DFT-r2SCAN run on Co2 Nb2 Ta1 Zr1 (Fmm2, No. 42) finished: states at the Fermi level = 0.94 per eV per atom
r2SCAN+rVV10 run on Cs2Ag2SrBr6 (C2/m) finished: energy above hull = 65 meV/atom, cohesive energy = 3.22 eV/atom, density = 4.30 g/cm³
r2SCAN with HSE06 band edges run on La3Cu3Sb4 (I-43d), interstitial La, in the growth that favours it most (remark: further charges may be stable) finished: formation energy with Fermi level at valence band top (charge +4) = 5.10 eV, formation energy with Fermi level at valence band top (charge +3) = 5.40 eV, formation energy with Fermi level at valence band top (charge +2) = 5.86 eV
r2SCAN+rVV10 run on Li3Nb7O19 (P63/m) finished: net moment = 0.00 μB per atom
r2SCAN + SOC run on Cr1 O6 Rh1 Sb1 (P4₂nm, No. 102) finished: orbital moments (spins along c, Cr) = -0.034 μB, orbital moments (spins along c, Rh) = 0.036 μB, orbital moments (spins along a, Cr) = -0.032 μB, orbital moments (spins along a, Rh) = 0.029 μB
r2SCAN+rVV10 run on Na3InSb2 (P21/c), 121Sb Mössbauer spectrum finished: mean isomer shift against InSb = 0.51 mm/s
r2SCAN+rVV10 run on Au4 Bi5 Ge1 (C2/m, No. 12) finished: electrons per atom (filled shells, Au 5d) = 9.6, band centre from the Fermi level (filled shells, Au 5d) = -4.98 eV, electrons per atom (filled shells, Ge 4s) = 1.7, band centre from the Fermi level (filled shells, Ge 4s) = -8.46 eV, electrons per atom (filled shells, Ge 4p) = 2.8, band centre from the Fermi level (filled shells, Ge 4p) = -4.11 eV
DFT-r2SCAN run on NbV2Ir3 (P4/mmm) finished: permittivity at 633 nm (ε1) = 11, permittivity at 633 nm (ε2) = 35